Calculated properties

Within G0W0 from r²SCAN, triclinic PbFe2O4 in P1, no. 1 (start: r²SCAN) is found to have a r2SCAN+G0W0 band gap of 3.69 eV, a spin-conserving Eg^dir (G0W0/r²SCAN) of 3.69 eV, a spin splitting of the conduction band edge (r2SCAN+G0W0) of 0.07 eV and an energy separation between the spin-up and spin-down valence band maxima in single-shot GW starting from r2SCAN of 0.00 eV.